DFT results

Crystal, Symmetry, Case, Method, Remark, Result, measured
Fr2WBr6, Fm-3m, -, DFT (PBEsol), -, average DOS within approximately ±0.2 eV of the Fermi level 1.267 states/eV per atom; shear modulus (VRH average) 5.94 GPa; Young's modulus (Voigt–Reuss–Hill average) 15.24 GPa; elastic stiffness constant C11 17.46 GPa; elastic stiffness constant C12 8.73 GPa; elastic stiffness constant C44 7.31 GPa, -
Ca2NF, R-3m, -, DFT (r2SCAN), -, CBM effective mass 0.50 m_0, -
monoclinic AgNb2PS10, C2/c, -, r2SCAN+rVV10 shifted to the HSE06 gap, -, calculated absorption onset energy minus bandgap 0.24 eV; optical absorption edge at 10 μm⁻¹ (direct transitions only) 3.12 eV; direct contribution to the absorption coefficient at 589 nm 0.00 per μm; theoretical maximum power conversion efficiency of a 0.5 μm thick solar cell from direct absorption 12.7 %, -
alpha-Na2S2, -, -, r2SCAN+SOC, "The undoped crystal's own electrons and holes change the coefficient by 10 μV/K or more up to 10¹⁸ per cm³ at 900 K, and the second set's often at heavier doping and lower temperature too. Those values hang on the gap, and on giving electrons and holes the same relaxation time. r2SCAN usually makes a gap too narrow. HSE06 gives these bands a gap of 1.89 eV", S_undoped(600 K) -631 uV/K; S_undoped(900 K) -472 uV/K, -
tetragonal Cr2ErSi2, I4/mmm, -, DFT (r2SCAN), -, real part of the dielectric constant at a wavelength of 633 nm 11; ε2 at 633 nm 28, -
monoclinic Al2Ge2O7, C2/c, -, DFT (r2SCAN), -, highest polar longitudinal optical phonon frequency 1037 cm⁻¹, -
tetragonal Ag5Br8Ga, I-4m2, -, DFT (r2SCAN), -, "Eg (r2SCAN, no SOC) 2.00 eV", -
monoclinic Ca5O6Zn, C2/m, electrons in the conduction band, HSE06+SOC, -, "max. power factor/τ (Seebeck magnitude ≥ 100 μV/K, T = 900 K) 13 ×10¹⁰ W/(m K² s)", -
orthorhombic CdCl2·H2O, Cmcm, -, r2SCAN+rVV10, -, electron effective mass along [001] 0.39 m_0; me*[100] 0.42 m_0; effective electron mass in the b direction 0.43 m_0, -
tetragonal CaCuFeP2, I-4m2, -, MACE-MPA-0 (machine-learned potential), not the ground state, lowest q = 0 optical phonon frequency ν_opt (minus sign if imaginary) 139.8 cm⁻¹, -
monoclinic PtSe4Te, C2/m, missing Pt atom (V_Pt), r2SCAN+rVV10 with HSE06 band edges, further charges may be stable, (0/-4) CTL above the VBM 0.33 eV; (0/-4) CTL below the CBM 0.10 eV, -
hexagonal As2GeO7, P6_3/m, -, DFT (PBEsol), -, formation energy -1.34 eV atom⁻¹, -
orthorhombic Ca3Ge2Pd2, Pbcm, -, DFT (r2SCAN), -, "free-carrier plasma frequency 2.03 eV; vF,rms 3.20 ×10⁵ m/s; ρλ 40.7 ×10⁻¹⁶ Ω m²; minimum plasma energy ħω_p 1.07 eV; largest principal plasma frequency 2.74 eV; ρλ product along the best axis 24.2 ×10⁻¹⁶ Ω m²", -
CuAu-ordered GaP0.5As0.5, P-4m2, -, DFT (r2SCAN), -, lowest q = 0 optical phonon frequency ν_opt (minus sign if imaginary) 101.0 cm⁻¹; orientation-averaged phonon thermal conductivity at 300 K 44.21 W/(m K); basal-plane (⊥ c) lattice thermal conductivity at T = 300 K 46.30 W/(m K); c-axis component of the lattice thermal conductivity tensor at 300 K 40.03 W/(m K); orientation-averaged phonon thermal conductivity at 300 K for isotopically pure material 45.49 W/(m K), "GaP0.5As0.5 (alloy, F-43m): thermal conductivity = 0.14 W/(cm K) (polycrystal, 273 K, Te-, Se- or Si-doped, n = 2-4e18 cm-3)"
rhombohedral AsPo3Tl3, R3m, -, r2SCAN+rVV10, -, CIE L* 74; a* coordinate in CIELAB color space -1; CIELAB yellow-blue coordinate b* -2; CIELAB chroma C* 2, -
Fm-3m NaCl(100) on R-3m NaScO2(10-14), -, -, r2SCAN+rVV10 with HSE06 band edges, -, valence band offset ΔEv (positive if lower in the substrate) -1.28 eV; conduction band offset ΔEc (positive if lower in the substrate) -0.379 eV, -
ZnSb(001) covered by Y2BiO2(103), -, -, r2SCAN+rVV10, -, shortest distance across the interface 2.01 Å; dipole-induced potential shift at the interface -0.55 eV, -
monoclinic AcO6Sr2Ta, P2_1/c, -, DFT (r2SCAN), -, electric field gradient (EFG) Vzz at tantalum nuclei 6.59 ×10²¹ V/m²; EFG asymmetry parameter η at the Ta site 0.92; magnitude of the Ta quadrupole coupling constant 505 MHz; position of the highest-frequency peak in the tantalum NQR spectrum 98.3 MHz, -
hexagonal BiRbSn, P6_3mc, "Al-on-Sn substitution (Al_Sn), sublattice concentration 1/8", hybrid DFT (HSE06), doubtful: it includes the strain energy of another functional's geometry, energy of substitution 0.70 eV, -
BaAuO4, P-1, on the lattice of BaCuO4, DFT (PBEsol), -, lowest q = 0 optical phonon frequency ν_opt (minus sign if imaginary) 69.36 cm⁻¹, -
monoclinic Nb2O7Ti, Cm, free holes, r2SCAN+SOC, "The holes are so heavy that they may hop rather than move in bands, which the calculation assumes", S at carrier concentration 1e+18 cm⁻³ and T = 900 K 842 uV/K; S at carrier concentration 1e+19 cm⁻³ and T = 900 K 643 uV/K; S at carrier concentration 1e+20 cm⁻³ and T = 900 K 444 uV/K; S at carrier concentration 1e+21 cm⁻³ and T = 900 K 240 uV/K, -
a-O60Y40, -, "Ni at an interstitial site (Ni_i), avg. over sites", hybrid DFT (HSE06), this method missed its lab check; a learned potential made the glass, "ε_vert(0→+1) − E_VBM 2.29 eV; vertical defect level below Ec, charge state 0 to +1 2.89 eV", -
orthorhombic LiNb2O4, Pnnm, -, DFT (r2SCAN), -, NN Nb–O separation 2.08 Å; NN Li–O separation 2.11 Å, -
trigonal CuPt2Si2Sr, P-3m1, -, DFT (r2SCAN), -, "free-carrier plasma frequency 5.99 eV; vF,rms 9.02 ×10⁵ m/s; ρλ 13.7 ×10⁻¹⁶ Ω m²; minimum plasma energy ħω_p 1.14 eV; largest principal plasma frequency 7.29 eV; ρλ product along the best axis 9.39 ×10⁻¹⁶ Ω m²", -